{"formula": "Zr4GaSi", "sg": "P4/mcc, No. 124", "xc": "r2SCAN", "E_hull [meV per atom]": 1, "cohesive energy of the solid [eV atom⁻¹]": 5.72, "electronic density of states at the Fermi level N(EF) [per eV per atom]": 0.77, "γ_band [mJ/(mol K²)]": 10.86, "theoretical density [g/cm³]": 6.44}